First-principles data

Within r2SCAN, Ca$_2$Cu$_3$Ge$_2$ (C2/m, monoclinic) is found to have an ω$_p$ of 4.26 eV, an RMS Fermi velocity of 6.58 ×10⁵ m/s, a resistivity–mean free path product (ρλ) of 19.4 ×10⁻¹⁶ Ω m², a plasma frequency along the direction where it is lowest of 2.85 eV, a plasma frequency along the direction where it is highest of 5.21 eV and a figure of merit ρλ along the optimal transport axis of 14.1 ×10⁻¹⁶ Ω m².
A tantalum-for-hafnium substitution neighboring a missing zirconium atom (Ta$_{\mathrm{Hf}}$–v$_{\mathrm{Zr}}$) in HfZrO$_4$ (Pc, monoclinic) (ordered alloy) was studied in PBE0 (remark: Ta_Hf–v_Zr can rearrange into a lower defect; v_Zr can rearrange into a lower defect), where its binding energy of the complex ((Ta$_{\mathrm{Hf}}$-v$_{\mathrm{Zr}}$)$^{-1}$ from Ta$_{\mathrm{Hf}}^{+1}$ + v$_{\mathrm{Zr}}^{-2}$, energy cost of separating the pair) equals 0.68 eV, its binding energy of the complex ((Ta$_{\mathrm{Hf}}$-v$_{\mathrm{Zr}}$)$^{-3}$ from Ta$_{\mathrm{Hf}}^{+1}$ + v$_{\mathrm{Zr}}^{-4}$, energy cost of separating the pair) equals 0.95 eV and its binding energy of the complex ((Ta$_{\mathrm{Hf}}$-v$_{\mathrm{Zr}}$)$^{-4}$ from Ta$_{\mathrm{Hf}}^{0}$ + v$_{\mathrm{Zr}}^{-4}$, energy cost of separating the pair) equals 0.32 eV.
KCr(CO3)2 (R-3) was studied in r2SCAN+U, where its hole effective density of states (Nv) at 300 K equals 1.2e+21 cm⁻³, its splitting between the top valence band and the next same-spin band equals 0.00 eV and its energy spacing ΔE between the α- and β-spin valence-band tops equals 0.49 eV.
Cd$_2$HgZnS$_4$ (P$\bar{4}$m2, tetragonal) was studied in PBEsol (remark: doubtful), where its low-frequency dielectric constant equals 12.7.
Within r2SCAN, MnFeN$_2$ (I$\bar{4}$2d, tetragonal) is found to have a density of states at the Fermi level of 0.34 per eV per atom.
Within PBEsol, AgBa$_2$Br$_5$ (C2/c, monoclinic) (in the AgPb$_2$Br$_5$ lattice) is found to have a lowest Γ-point phonon frequency excluding acoustic modes (imaginary reported as negative) of 18.99 cm-1, an average high-frequency dielectric constant of 4.457 and a direction-averaged n(0) of 2.111.
KSr$_2$GaO$_4$ (Cmcm, orthorhombic) was studied in HSE06, where its calculated minimum vertical gap between the valence and conduction bands equals 3.94 eV and its calculated E$_g$^SOC equals 3.86 eV.
YSn$_3$ (Amm2, orthorhombic) was studied in r2SCAN, where its volume per atom equals 27.0 Å3/atom.
Within MS1, TiSiC$_2$ (Pmc2$_1$, orthorhombic) is found to have a hole effective mass m$_h$* harmonically averaged over directions of 0.537 mₑ.
Within PBEsol, a germanium-for-tin substitution (Ge$_{\mathrm{Sn}}$) (next to 4 Sn) in SiSn (I$\bar{4}$m2, tetragonal) (20% Ge substitution) is found to have an average DOS within approximately ±0.4 eV of the Fermi level of 0.069 states/eV per atom.
BaCuPS$_4$ (I$\bar{4}$, tetragonal) was studied in PBEsol, where its electron effective mass m* equals 1.42 mₑ.
In$_5$Bi (C2/m, monoclinic) was studied in r2SCAN, where its wavelength of the dip in reflectivity equals 740 nm and its dip reflectivity R$_{dip}$ equals 80 %.